DFT-HSE06 run on monoclinic MgCrMoO4 in C2 finished: total magnetic moment = 0.00 μB/formula unit
r2SCAN+rVV10+SOC run on trigonal MnN2Se2 in P-3m1 (remark: another spin order may be lower) finished: total magnetic moment per formula unit = 3.01 μB
DFT-r2SCAN run on orthorhombic MgPtSi in Pnma finished: magnetic moment per formula unit = 0.00 μB
r2SCAN+rVV10 run on YTaF8 in P21/c finished: total spin moment = 0.00 μB/formula unit
r2SCAN+rVV10 run on rhombohedral CdSO4 in R-3 finished: total magnetic moment = 0.00 μB per formula unit
DFT-r2SCAN run on cubic Hf4Co4SnSb3 in P-43m finished: magnetic moment per formula unit = 0.00 μB
r2SCAN+rVV10 run on hexagonal Rb2Mo6Se3S3 in P-6 finished: magnetic moment = 0.00 μB per formula unit
DFT-r2SCAN run on cubic WMo7 in Im-3m finished: net magnetic moment per f.u. = 0.00 μB
r2SCAN+U run on orthorhombic Gd2Ni2O5 in Ima2 finished: net magnetic moment per f.u. = 0.00 μB
DFT-PBEsol run on tetragonal Tc3Ge in P4_2/mnm finished: total spin moment = 0.00 μB per formula unit
DFT-r2SCAN run on Ti3RhMn2 in P4/mmm (remark: doubtful) finished: net moment per formula unit = 0.63 μB
EV93 run on tetragonal AgCr2BiF8 in I422 (remark: another spin order may be lower) finished: magnetic moment per formula unit = 8.00 μB
rev-vdW-DF2 run on YCI in C2/m finished: magnetic moment = 0.00 μB/formula unit
DFT-r2SCAN run on ThRhAsO in P4/nmm finished: magnetic moment per formula unit = 0.00 μB
DFT-r2SCAN run on monoclinic CsAsS2 in C2/c finished: net magnetic moment = 0.00 μB/formula unit
DFT-r2SCAN run on hexagonal LaNi2 in P6_3/mmc finished: magnetic moment per formula unit = 0.00 μB
DFT-r2SCAN run on MnP-type CoP finished: net magnetic moment per f.u. = 0.29 μB
DFT-r2SCAN run on Ca2TiVO6 in P4/mmm (remark: doubtful; another spin order may be lower) finished: total spin moment = 1.0 μB per formula unit
HSE03 run on cubic La2RuMnO6 in Fm-3m (remark: another spin order may be lower) finished: magnetic moment per formula unit = 3.35 μB
r2SCAN+rVV10 run on orthorhombic TaVPt4Ni2 in C222 (remark: another spin order may be lower) finished: total spin moment = 0.79 μB/formula unit
DFT-r2SCAN run on RhIr5 in Cmmm finished: total magnetic moment = 0.00 μB per formula unit
DFT-r2SCAN run on CuAs2 in Pnnm finished: magnetic moment = 0.00 μB/formula unit
DFT-r2SCAN run on tetragonal CaPt4Si2 in P4_2/mnm finished: magnetic moment = 0.00 μB/formula unit
DFT (LDA) run on cubic Ca3YTe4 in Pm-3m finished: total magnetic moment = 0.00 μB per formula unit
MS-PBEl run on Hf2VTa6C6 in Immm finished: magnetic moment = 0.00 μB per formula unit
DFT-r2SCAN run on MgZn2-type YRe2 finished: total magnetic moment = 0.00 μB per formula unit
r2SCAN+U run on monoclinic Y2NiMnO6 in P2_1/c finished: total spin moment per formula unit = 5.0 μB
SCAN run on Cr3CN2 in Immm (remark: other calculations of this phase find no net moment) finished: total magnetic moment = 7.02 μB/formula unit
DFT-r2SCAN run on tetragonal Ca2Fe2OS2F2 in I4/mmm (remark: another spin order may be lower) finished: total magnetic moment = 8.00 μB per formula unit
DFT-r2SCAN run on orthorhombic NiGeS in Pca2_1 finished: total magnetic moment = 0.00 μB per formula unit
DFT-r2SCAN run on cubic Os2VSi in Fm-3m (remark: the magnetic order is undecided) finished: net magnetic moment per f.u. = 0.00 μB
DFT-r2SCAN run on monoclinic Sc2Fe2Si2C in C2/m (remark: the magnetic order is undecided) finished: net moment per formula unit = 0.00 μB